First-principles data

[r2SCAN] EuPb4Pd2Yb (#38): E above hull = 20 meV atom⁻¹, crystal binding energy relative to isolated atoms = 3.53 eV atom⁻¹, DOS at E_F = 0.53 per eV per atom, band-structure Sommerfeld coefficient γ_band = 10.00 mJ/(mol K²), calculated density = 11.2 g/cm³, SOC-corrected formation energy = -0.567 eV atom⁻¹
[r2SCAN] As3Fe2S (#6): E above hull = 26 meV atom⁻¹, crystal binding energy relative to isolated atoms = 3.71 eV atom⁻¹, DOS at E_F = 0.19 per eV per atom, band-structure Sommerfeld coefficient γ_band = 2.64 mJ/(mol K²), calculated density = 6.81 g/cm³